DFT results

Crystal; Space group; System; Functional; Remark; Median free path (heat carriers) [nm]; Median speed (heat carriers) [km/s]; Median lifetime (heat carriers) [ps]
VGa₂O₄; Imma; at 300 K; r2SCAN+U; -; 120; 3.7; 29
VSiO₃; C2/c; at 300 K; r2SCAN+U; -; 84; 4.1; 16
double perovskite TaScSr₂O₆; P2₁/c; at 600 K; r2SCAN meta-GGA; -; 7.4; 2.9; 2.6
BaCa3F8; Pm-3m; at 300 K; r2SCAN meta-GGA; -; 13; 2.7; 3.8
V₂TiO₆; Cm; at 300 K; r2SCAN+U; -; 58; 3.9; 11
RhBiSe; P2₁3; at 300 K; r2SCAN meta-GGA; -; 100; 2.2; 42
BiLaO₃; Pnma; at 600 K; r2SCAN meta-GGA; -; 4.8; 1.9; 3.0
Zn₂Si₂SbAs₃; C2; at 600 K; r2SCAN meta-GGA; -; 99; 2.7; 36
BaCaZnP2; Cmc21; at 300 K; r2SCAN+rVV10; -; 32; 2.0; 14
P2Se; P21/m; at 300 K; r2SCAN+rVV10; -; 42; 2.5; 14
AuSr₂As; Fm3̄m; at 300 K; r2SCAN+rVV10; -; 4.1; 1.8; 2.4
orthorhombic BaSi₂; -; at 300 K; r2SCAN meta-GGA; -; 35; 2.2; 15
CuYPbS₃; Pnma; at 300 K; r2SCAN meta-GGA; -; 2.2; 1.7; 1.4
AgP₁₅; P1̄; at 600 K; r2SCAN+rVV10; -; 9.1; 2.7; 2.9
HgCdTe2; Pnma; at 300 K; r2SCAN+rVV10; -; 5.7; 0.95; 5.7
matlockite-type SrBrF; -; at 600 K; r2SCAN meta-GGA; -; 3.4; 2.0; 1.8
normal spinel Mg2SnO4; Fd-3m; at 300 K; r2SCAN meta-GGA; -; 140; 4.1; 29
RuBi₂AgO₈; Cmmm; at 300 K; r2SCAN meta-GGA; -; 30; 2.6; 9.6
YH₂Br; P3̄m1; at 600 K; r2SCAN+rVV10; -; 12; 2.4; 4.7
RbLu(SO4)2; P2/c; at 300 K; r2SCAN meta-GGA; -; 11; 2.1; 5.1
VCrO₃; R3̄; at 300 K; r2SCAN+U; -; 68; 4.3; 14
InNaK₂P₂; Ibam; at 300 K; r2SCAN+rVV10; -; 23; 2.2; 9.3
natrotantite (Ta₄Na₂O₁₁); -; at 300 K; r2SCAN meta-GGA; -; 5.1; 2.6; 2.2
Sn₂HgMgP₄; I4̄; at 300 K; r2SCAN+rVV10; -; 140; 1.8; 50
ZnSrSbF; P4/nmm; at 300 K; r2SCAN meta-GGA; These force constants put the top of the spectrum at 290 cm⁻¹, where frozen waves give 316, so the fit is doubtful; 12; 1.8; 6.1
Ba₂TeS; R3̄m; at 300 K; r2SCAN+rVV10; -; 25; 1.7; 14
Mn₉Zn₃O₁₆; P4̄m2; at 300 K; r2SCAN+U; -; 99; 3.3; 23
La₂Te₄O₁₁; C2/c; at 300 K; r2SCAN meta-GGA; -; 20; 2.1; 8.0
TiGe₂O₆; C2/c; at 600 K; r2SCAN meta-GGA; -; 2.0; 2.7; 0.85
SrVO3; P21/m; at 300 K; r2SCAN+U; -; 31; 3.0; 8.7
Ca₂MgB₂O₆; C2/m; at 600 K; r2SCAN meta-GGA; -; 1.9; 3.9; 0.48
GaAgSiSe₄; I4̄; at 300 K; r2SCAN+rVV10; -; 62; 1.8; 27